DFT results

| Crystal | Symmetry | Method | Formation energy per atom [eV per atom] |
|---|---|---|---|
| matlockite-type strontium fluoride iodide | - | rev-vdW-DF2 | -3.0 |
| KBeSb (potassium beryllium antimonide) | P4/nmm | HSE06 | -0.2 |
| EuPdP (europium palladium phosphide) | P63/mmc | r²SCAN | -1.2 |
| intermetallic NbCoCuAl | P4mm | PBEsol | -0.3 |
| NiFeVO5 | C2/c | r²SCAN | -1.9 |
| B4C3 | R-3m | PET-OMAD-S (machine-learned potential) | 0.2 |
| Hf(CN2)2 (hafnium carbodiimide) | Pn-3m | r2SCAN+rVV10 | -0.4 |
| intermetallic CoRh9 | C2/m | PBE | 0.0 |